Computed values

WC predicts that orthorhombic V-W-Rh-Pt compound VWRhPt in Pmmm has a N(E) within ~0.2 eV of EF of 0.557 states/eV per atom and a mean carrier speed at the Fermi energy of 5.733 10⁵ m/s.

DFT-LDA gives hexagonal Hf-Cu-Sn compound HfCuSn in P6_3/mmc a N(E) within ~0.2 eV of EF of 0.340 states/eV per atom.